Computed values

With SOGGA, we obtain for rhombohedral Sr4SnTe5 (R-3m) (remark: doubtful) a mean electron mass of 0.24 electron masses.

Calculations on triclinic C5H4N2O3Se2 (P-1) with TASK yield a mean electron mass of 2.95 electron masses.

With HSE06 with spin-orbit coupling where it matters, over all directions, we obtain for triclinic InGa3O6 (P-1) a mean electron mass of 0.27 electron masses.

With r2SCAN+rVV10, we obtain for rhombohedral InIrSe3 (R-3) a mean electron mass of 0.16 electron masses.

Calculations on SrSbO3 (P21/c) with r2SCAN yield a mean electron mass of 0.40 electron masses.

With r2SCAN, we obtain for monoclinic RbPrBeF6 (P21/m) a mean electron mass of 0.90 electron masses.

With r2SCAN+U, we obtain for rhombohedral CoRuF6 (R-3) a mean electron mass of 21.00 electron masses.

Calculations on Rb2AsBr5 (I4mm) with r2SCAN yield a mean electron mass of 0.67 electron masses.

With r2SCAN+U, we obtain for orthorhombic ZnNiVO(PO4)2 (Pnma) a mean electron mass of 8.50 electron masses.

Calculations on triclinic C10H10Br2N2 (P-1) with rVV10 yield a mean electron mass of 2.24 electron masses.

Calculations on Tl2AmP4O12 (I-4) with r2SCAN yield a mean electron mass of 1.60 electron masses.

Calculations on rhombohedral TlSc3(BO3)4 (R32) with r2SCAN yield a mean electron mass of 0.79 electron masses.